## Ti5Rh4Al (P4/mmm), on the lattice of Ti5Mo4Al
PBEsol results
DOS within ~0.2 eV of EF: 1.356 states/eV per atom